| crystal | symmetry | theory | remark | result |
|---|---|---|---|---|
| AuRhMn2Sb2 | P-4m2 | LAK | - | unit-cell volume 128.5 Å³; number of atoms in the cell 6 |
| Rb2NbO3F | Cm | r2SCAN meta-GGA | - | conventional cell volume 232.7 Å³; number of formula units Z 2; volume per atom 16.62 Å³ |
| MoLa6O12 | R-3 | r2SCAN meta-GGA | - | cell volume (hexagonal axes, 57 atoms) 910.9 Å³ |
| SnMn3C | Pm-3m | r2SCAN meta-GGA | - | volume of the conventional unit cell (Z = 1) 68.50 Å³; volume per atom 13.70 Å³ |
| ZnP | P-1 | DFT-LDA | - | conventional cell volume 68.32 Å³; number of formula units Z 2 |
| Al2YLaO6 | R32 | DFT (PBEsol) | - | unit cell volume (hexagonal axes) 313.8 Å³; number of formula units Z 3 |
| Sc3AlN4 | P2/c | DFT (PBEsol) | - | volume of the conventional unit cell 168.5 Å³; number of formula units Z 2 |
| SiGe | P3m1 | GFN1-xTB (tight binding) | - | volume of the conventional unit cell 184.8 Å³; number of formula units Z 4 |
| ScSbO3 | R-3 | r²SCAN+D4 | - | unit-cell volume (hexagonal axes, Z = 6) 485.4 Å³; volume per atom 16.18 Å³ |
| Ir3CoSb4S4 | R3 | MS-PBEl | - | unit-cell volume (hexagonal axes) 646.6 Å³; number of formula units Z 3 |
| GaIn2BP4 | Amm2 | r2SCAN meta-GGA | - | volume of the conventional unit cell 651.1 Å³; number of formula units Z 4 |
| ZrNbSe4 | P2/m | GFN1-xTB (tight binding) | doubtful: it relaxed to a cell whose proportions differ from the given one's by over 8% | conventional cell volume (Z = 1) 124.2 Å³; volume per atom 20.70 Å³ |